First-principles data

crystal, symmetry, case, theory, remark, average electron effective mass [m_0]
rocksalt barium sulphide, "Fm-3m, no. 225", (001) plane strained biaxially by +1%, r²SCAN, doubtful, 0.45